DFT results

With r2SCAN+rVV10, we obtain for SnTiNiSe$_{3}$ (P2$_{1}$/m) a lightness in the CIE L*a*b* color space of 70, an a* of -1, a b* (CIELAB color) of 0.00 and a CIELAB chroma C* of 1.

Calculations on Au$_{8}$Cu$_{2}$Hf (C2/m) with DFT (r2SCAN) yield a lightness in the CIE L*a*b* color space of 81, an a* of 4, a b* (CIELAB color) of 3 and a CIELAB chroma C* of 5.

Calculations on Pd$_{4}$MgSr$_{2}$As$_{3}$ (P$\bar{4}$m2) with DFT (r2SCAN) yield a lightness in the CIE L*a*b* color space of 76, an a* of -5, a b* (CIELAB color) of 20 and a CIELAB chroma C* of 20.

With DFT (r2SCAN), we obtain for ordered Cu$_{3}$Ge$_{0.5}$Si$_{0.5}$ (P4/mmm) a lightness in the CIE L*a*b* color space of 89, an a* of 1, a b* (CIELAB color) of 25 and a CIELAB chroma C* of 25.

With DFT (r2SCAN), we obtain for Mn$_{5}$Ta$_{4}$Sc (P4/mmm) a lightness in the CIE L*a*b* color space of 78, an a* of 2, a b* (CIELAB color) of 0.00 and a CIELAB chroma C* of 2.

Calculations on AuCu$_{2}$Pt$_{3}$ (Fddd) with DFT (r2SCAN) yield a lightness in the CIE L*a*b* color space of 85, an a* of 1, a b* (CIELAB color) of 4 and a CIELAB chroma C* of 4.

With DFT (r2SCAN), we obtain for CaZr2Zn6 (P6/mmm) a lightness in the CIE L*a*b* color space of 77, an a* of 2, a b* (CIELAB color) of 7 and a CIELAB chroma C* of 7.

Calculations on AlZn$_{3}$La$_{4}$ (R$\bar{3}$m) with DFT (r2SCAN) yield a lightness in the CIE L*a*b* color space of 83, an a* of -3, a b* (CIELAB color) of -2 and a CIELAB chroma C* of 4.